First-principles data

At the r²SCANh level, monoclinic CaSeO3 (space group P2_1/c, monoclinic) shows a heat of formation of -2.04 eV atom⁻¹.

At the r²SCAN level, monoclinic W2N3 (space group C2/m, monoclinic) shows a heat of formation of -0.39 eV atom⁻¹.

According to PBEsol, monoclinic ScBiS3 (space group P2_1/m, monoclinic) has a heat of formation of -1.16 eV atom⁻¹.

At the PET-OMAD-S (machine-learned potential) level, rhombohedral TaHf2C2 (space group R-3m, rhombohedral) shows a heat of formation of -0.78 eV atom⁻¹.

According to r²SCAN, tetragonal RhCa2Si (space group P4/nmm, tetragonal) has a heat of formation of -0.52 eV atom⁻¹.

According to r²SCAN, Ag2HgI4 (space group P-42m) (remark: doubtful: it includes the strain energy of another functional's geometry) has a heat of formation of -0.47 eV atom⁻¹.

According to r²SCAN, rhombohedral InDySe2 (space group R-3m, rhombohedral) has a heat of formation of -1.43 eV atom⁻¹.

At the revPBE level, double perovskite NbAlCa2O6 shows a heat of formation of -2.81 eV atom⁻¹.

At the r²SCAN+rVV10 level, triclinic C6H5O7PSSn2 (space group P-1, triclinic) shows a heat of formation of -0.85 eV atom⁻¹.

According to r²SCAN+rVV10, VMoTe2Cl2 (space group P3m1) has a heat of formation of -1.03 eV atom⁻¹.

According to HSE06, tetragonal Mo5W2 (space group I4/mmm, tetragonal) has a heat of formation of 0.00 eV atom⁻¹.

According to r²SCAN, tetragonal Mn4WSiB2 (space group I4/mcm, tetragonal) has a heat of formation of -0.26 eV atom⁻¹.

According to PET-OMATPES (a learned potential that was trained on r²SCAN), at its own relaxed structure and not DFT's, zinc-blende GaAs (space group F-43m) has a heat of formation of -0.45 eV atom⁻¹. Measurements on it find a formation enthalpy of -71 kJ/mol (298 K).

At the rev-vdW-DF2 level, trigonal Bi4As2Se3 (space group P-3m1, trigonal) shows a heat of formation of -0.20 eV atom⁻¹.

According to r²SCAN, orthorhombic Pd3Ge (space group Pnma, orthorhombic) has a heat of formation of -0.44 eV atom⁻¹.

At the r²SCAN+rVV10 level, monoclinic Ba3Se4 (space group C2/m, monoclinic) shows a heat of formation of -1.99 eV atom⁻¹.